First-principles data

Crystal; Symmetry; Method; Result
Sr₈Sn₃GeP₈; #1; DFT (PBEsol); "unit cell volume 531.7 Å³; number of formula units Z 1"
Hf5CP4; R-3m; DFT (PBE); "cell volume V (hexagonal axes) 502.2 Å³; number of atoms in the cell 30; volume per atom 16.74 Å³"
AgGaS₂; #156; r2SCAN meta-GGA; "unit cell volume (Z = 1) 75.51 Å³; volume per atom 18.88 Å³"
CaCdOS; P63mc; SG4; "volume of the conventional unit cell 153.6 Å³; number of atoms in the cell 8"
ordered AlP₀.₅As₀.₅; #160; GFN1-xTB (tight binding); unit cell volume (hexagonal axes, 12 atoms) 257.4 Å³
Ga₅Al₃Sb₈; #38; r2SCAN meta-GGA; "volume of the unit cell 932.4 Å³; number of formula units Z 2"
Li₂C₂O₄·10H₂O; #2; r2SCAN+rVV10; "cell volume V (38 atoms) 288.4 Å³; volume per atom 7.590 Å³"
Sr₃Pr₄O₉; #164; r2SCANh; cell volume (16 atoms) 265.1 Å³
C2H; P-3m1; DFT-LDA; conventional cell volume (6 atoms) 36.18 Å³
Rb₃Ac₂ScS₆; #12; r2SCAN+rVV10; "unit cell volume 711.8 Å³; number of atoms in the cell 24"
KReCl₆; #84; DFT (PBE); "unit cell volume 487.7 Å³; number of atoms in the cell 16"
orthorhombic GeS; Pnma; rev-vdW-DF2; "conventional cell volume 167.3 Å³; number of formula units Z 4; volume per atom 20.91 Å³"
V₆Mo₃AlZn₂; #71; DFT (PBEsol); unit cell volume (Z = 2) 329.2 Å³
ordered In₀.₅Ga₀.₅Te₀.₂₅Se₀.₇₅; #42; PET-OMAD-S (machine-learned potential); unit cell volume (32 atoms) 822.8 Å³
ZnPd₂SiO₅; #17; r2SCAN meta-GGA; "conventional cell volume 888.5 Å³; number of formula units Z 8"
WZ InP; -; DFT-LDA; conventional cell volume (Z = 2) 98.44 Å³